DFT results

formula; space group; theory; result
rhombohedral Ra2SbCl; No. 166; r2SCAN+rVV10; "m_h (∥ ab) 2.2 m_e; hole eff. mass (c direction) 7.3 m_e"
monoclinic Hg8Bi; No. 12; r2SCAN+rVV10; bulk modulus 34 GPa